First-principles data

Ba3SrTa2O9 (P63/m) by Boltzmann equation in r2SCAN => ⟨Γ/ω⟩ (phonon BTE, r2SCAN, 300 K) 11.17 %
Ti9SnO20 (C2/m) by Boltzmann equation in r2SCAN => ⟨Γ/ω⟩ (phonon BTE, r2SCAN, 300 K) 16.43 %
ZnCoS2 (I-42d), temperature: 300 by Boltzmann equation in r2SCAN+rVV10 => ⟨Γ/ω⟩ (phonon BTE, r2SCAN, 300 K) 1.24 %, r2SCAN BTE coherent share of κ_lat at 300 K 0.71 %
Cs2AgSbSe4 (Fddd), temperature: 300 by Boltzmann equation in r2SCAN+rVV10 => ⟨Γ/ω⟩ (phonon BTE, r2SCAN, 300 K) 15.86 %